Simulation summary

Compound; Space group; Theory; Result
BaNiPdP₄; I4̄m2; HSEsol; "volume of the conventional unit cell 252.8 Å³; number of atoms in the cell 14; volume per atom 18.05 Å³"
CoCrCl6; C2; r2SCAN+U+rVV10; "volume of the conventional unit cell 341.1 Å³; number of formula units Z 2"
GaTeI; P-1; HSE06+D3(BJ); "volume of the conventional unit cell 198.0 Å³; number of atoms in the cell 6; volume per atom 33.00 Å³"
Fe2Si; P-3m1; r2SCAN; volume of the conventional unit cell (Z = 2) 63.18 Å³
BaSiF₆; Fm3̄m; PBEsol; "volume of the conventional unit cell 620.6 Å³; number of formula units Z 4"
HfCoPtZn; F4̄3m; r2SCAN; volume of the conventional unit cell (Z = 4) 241.6 Å³
WMoN₂; P6̄m2; PET-OMAD-S (machine-learned potential); "volume of the conventional unit cell 40.02 Å³; number of formula units Z 1; volume per atom 10.00 Å³"
Cu₂Se; Pn3̄m; PBEsol; "volume of the conventional unit cell 136.0 Å³; number of formula units Z 2; volume per atom 22.67 Å³"